LiAlSnTa2WO12 in P-421m; r2SCAN; unit cell volume 399.2 Å³; number of formula units Z 2; volume per atom 11.09 Å³
InLi4La in Cmmm; SOGGA; unit cell volume 259.6 Å³; number of atoms in the cell 12
Hf2Y in R-3m; r2SCAN; unit cell volume (hexagonal axes, Z = 3) 227.9 Å³
Zr5Pt3 in P-4m2; EAM (force field); unit cell volume 165.0 Å³; number of formula units Z 1
wurtzite AlN in P63mc; RPBE+D4; unit cell volume 41.09 Å³; number of formula units Z 2; volume per atom 10.27 Å³
Li8Se3O in Pm-3m; MACE-MPA-0 (machine-learned potential); unit cell volume (12 atoms) 187.0 Å³
CoSrO6Br in P312; MS2; unit cell volume 112.9 Å³; number of formula units Z 1
HgCe2Rb3S6 in C2/m; r²SCAN+rVV10; unit cell volume 682.6 Å³; number of atoms in the cell 24; volume per atom 28.44 Å³
Au2S in Pn-3m; PBE (remark: doubtful); unit cell volume (Z = 2) 150.9 Å³
Sc4As3P in Cmmm; r2SCAN; unit cell volume 321.3 Å³; number of formula units Z 2
WNbSi in Pnma; HSE06; unit cell volume (Z = 4) 184.7 Å³
Pt3NiCo4W4Ti4 in Immm; MACE-MPA-0 (machine-learned potential); unit cell volume (32 atoms) 451.1 Å³; volume per atom 14.10 Å³
MnLaO3 in Pnma; HSE06; unit cell volume 246.4 Å³; number of atoms in the cell 20
Pt8Sb in C2/m; PET-OMat-S (machine-learned potential); unit cell volume 290.4 Å³; number of atoms in the cell 18; volume per atom 16.13 Å³
Ge2InSbTe5 in P3m1; rVV10; unit cell volume (Z = 1) 283.6 Å³
3R-MoSSe in R3m; GFN1-xTB (tight binding) (remark: doubtful: it relaxed to a cell whose proportions differ from the given one's by over 8%); unit cell volume (hexagonal axes) 167.7 Å³; number of atoms in the cell 9
anatase TiO2; Buckingham (force field); unit cell volume (12 atoms) 136.0 Å³
AlB2-type YB2 in P6/mmm; PET-MAD-S 1.6 (machine-learned potential); unit cell volume 36.72 Å³; number of formula units Z 1
Pt3Ca2Si5 in Ibam; r2SCAN; unit cell volume 688.0 Å³; number of formula units Z 4; volume per atom 17.20 Å³
KO in Immm; PBE; unit cell volume 159.3 Å³; number of atoms in the cell 8; volume per atom 19.91 Å³
2H-WS2 in P63/mmc; rev-vdW-DF2; unit cell volume 107.9 Å³; number of atoms in the cell 6
Pt3V in P63/mmc; r2SCAN; unit cell volume 118.0 Å³; number of atoms in the cell 8; volume per atom 14.75 Å³
B20 CoSi; LDA; unit cell volume (Z = 4) 82.33 Å³
ZnCu2GeTe4 in I-42m; LDA; unit cell volume 409.8 Å³; number of atoms in the cell 16